DD-RSH-CAM predicts that a V(O) center in delta-O3SiSr (on the 2i (0.43, 0.37, 0.4) site) (remark: further charges may be stable) has an E(2+/0) - E_VBM of 4.78 eV and an E_CBM - E(2+/0) of 3.78 eV. r2SCAN+rVV10 with HSE06 band edges predicts that an As(i) center in ordered GaSb0.5As0.5 (I-42d) (remark: further charges may be stable) has an E(+/−) - E_VBM of 0.52 eV and an E_CBM - E(+/−) of 0.55 eV. r2SCAN gives the N(C)–Sc(Si) pair in 4H-CSi (P6_3mc) (remark: at or just beyond a band edge in HSE06) an E(+/0) - E_VBM of -0.23 eV. r2SCAN with HSE06 band edges gives a V(O) center in cubic double perovskite Ba2O6ScTa (remark: further charges may be stable) an E(2+/+) - E_VBM of 3.24 eV, an E_CBM - E(2+/+) of 1.42 eV, an E(+/0) - E_VBM of 4.16 eV and an E_CBM - E(+/0) of 0.50 eV. HSE06 gives a V(Ag) center in AgGaMgSe3 (Cm) (remark: further charges may be stable) an E(0/−) - E_VBM of 0.15 eV and an E_CBM - E(0/−) of 1.15 eV. r2SCAN+rVV10 with HSE06 band edges gives a Li(Zn) center in ordered Hg0.5Zn0.5Se (Pna2_1) an E(0/−) - E_VBM of 0.05 eV and an E_CBM - E(0/−) of 1.02 eV. DD-RSH-CAM predicts that a Te(i) center in KNaTe (Pnma) has an E(2+/+) - E_VBM of 0.57 eV, an E_CBM - E(2+/+) of 3.23 eV, an E(+/0) - E_VBM of 0.72 eV, an E_CBM - E(+/0) of 3.08 eV, an E(0/2−) - E_VBM of 3.17 eV and an E_CBM - E(0/2−) of 0.63 eV. r2SCAN with HSE06 band edges predicts that a v(O) center in Ag2BaMgO8V2 (P-3) (6g (0.09, 0.33, 0.68)) has an E(2+/+) - E_VBM of 2.38 eV, an E_CBM - E(2+/+) of 2.04 eV, an E(+/0) - E_VBM of 2.43 eV, an E_CBM - E(+/0) of 1.99 eV, an E(0/−) - E_VBM of 3.51 eV and an E_CBM - E(0/−) of 0.92 eV.